Simulation summary

LaIr4B4 in P42/n | r2SCAN | unit cell volume (18 atoms): 235.8 Å³